Ba₂Pd₇ZnP₃ in #119; r²SCAN; mean atoms-in-molecules (AIM) basin volume for Ba: 23.0 Å³; mean atoms-in-molecules (AIM) basin volume for Pd: 18.5 Å³; mean atoms-in-molecules (AIM) basin volume for Zn: 12.1 Å³; mean atoms-in-molecules (AIM) basin volume for P: 18.0 Å³
K2NaMnF6 in I4/mmm; r2SCAN+U; calculated density: 3.15 g/cm^3; energy relative to competing phases: -30 meV per atom
germanium(II) selenide (GeSe) in #59; rVV10; Γ-point frequency of the computational cell's topmost phonon branch: 130.0 cm-1
Cr₂Ni₅Rh₂ in #2; r²SCAN; average Bader charge of Cr: 0.82 e; average Bader charge of Ni: -0.12 e; average Bader charge of Rh: -0.52 e
Cs2IrFCl5 in I4mm; r²SCAN; a-axis length: 7.227 Å; cell length c: 10.17 Å; calculated density: 4.090 g/cm^3; average nearest-neighbour interatomic distance: 2.529 Å; closest atom–atom distance: 1.952 Å
TiFeCo₄ in #216; r²SCAN (remark: metallic, and in good metals electrons carry most of the heat); K/μ: 2.28; longitudinal sound velocity: 6.18 km/s; speed of sound (transverse waves): 3.25 km/s; Debye-averaged speed of sound: 3.63 km/s; Debye temp.: 472 K; amorphous limit of the lattice thermal conductivity: 1.3 W/m-K
Pd₂AlGaTe₈ in #2; r²SCAN (remark: doubtful: this method may have relaxed the cell to another structure than the given one); near-Fermi-level density of states (DOS, window half-width ≈ 0.4 eV): 0.446 states/eV per atom; G_VRH: 15.42 GPa; VRH Young's modulus: 41.56 GPa; Γ-point frequency of the computational cell's topmost phonon branch: 268.3 cm-1; mixing energy relative to PdAlTe₄ and PdGaTe₄ in the C2/m structure: 1.668 meV per atom
NiFeCo₆ in #65; AM05; near-Fermi-level density of states (DOS, window half-width ≈ 0.2 eV): 1.123 states/eV per atom; spin polarization near the Fermi level: -71.68 %; maximum local spin moment: 2.457 Bohr magnetons
CuAuSe₄ in #11; r2SCAN + spin-orbit coupling (remark: The undoped crystal's own electrons and holes change the coefficient by 10 μV/K or more up to 10¹⁹ per cm³ at 300 K, up to 10²⁰ at 600 K and up to 10²⁰ at 900 K, and the second set's often at heavier doping and lower temperature too. Those values, of which some even have their sign reversed, hang on the gap, and on giving electrons and holes the same relaxation time. r2SCAN usually makes a gap too narrow. HSE06 gives these bands a gap of 0.52 eV); undoped σ/τ along the least conducting axis at 300 K: 0.12 ×10¹⁸ per Ω m s; undoped σ/τ along the least conducting axis at 600 K: 0.99 ×10¹⁸ per Ω m s; undoped σ/τ along the least conducting axis at 900 K: 2.5 ×10¹⁸ per Ω m s
C₁₀H₁₀Cu₂O₁₂ in #14; r2SCAN+rVV10; electron effective mass at 5° from the c axis: 4.9 m_0; effective mass of conduction electrons along a direction inclined 5° to the reciprocal lattice vector a*: 34 m_0
FeCo₂Ni₂ in #83, SL with (m, n) = (1, 1); PBEsol; ΔEf: -0.01 eV per atom
RaGaSiH in #156; r²SCAN; average electronic contribution to the dielectric constant: 13.80; mean static relative permittivity εs: 19.6; average polar phonon energy: 42 meV; average phonon energy: 46 meV
Bi2Sb2STe5 in P2/m, sheet, 1 layer; LDA; directionally averaged hole effective mass (harmonic mean): 0.619 m_0
La₂Al₂Se in #166; r2SCAN+rVV10; real part ε1 of the complex permittivity for 633 nm light: -2.3; absorptive part ε2 of the complex permittivity for 633 nm light: 13
In₃AlP₃Sb in #160; r²SCAN; average volume per atom: 26.5 Å3/atom
CHN₅O₂ in #4; HSE06; calculated band gap: 4.86 eV
copper monobromide (CuBr) in #194; r²SCAN; energy separation ΔE to the next valence band: 0.00 eV
Ag16Sn7MoSe16S8 in Pm; r2SCAN+rVV10; ΔEf: -0.25 eV per atom
Ge₄Se₉ in #29, selenium-site arsenic, 4a (0.15, 0.3, 0.09), allowed μi giving the lowest defect ΔHf; r2SCAN+rVV10 with HSE06 band edges; formation energy with the Fermi level at midgap: 1.53 eV
Ga₂UBr₆ in #14; r2SCAN+U; magnitude of ms(U) with SOC: 1.84 Bohr magnetons; total spin moment (SOC included): 1.91 μB per formula unit
SrCu(SeO₄)₂ in #2; r2SCAN+U; hull distance: 64 meV per atom; calculated density: 4.70 g/cm^3
RbK3Cd2Sn2 in Pm; r²SCAN; ΔEf: -0.29 eV per atom
Al12GeP7As2Sb2 in P1, close pair; MS1 (remark: doubtful: it includes the strain energy of another functional's geometry); binding energy Eb of the defect pair (negative for attraction): -0.323 eV
CaSn₂O₃ in #62; HSE06; magnetization M: 0.00 μB/atom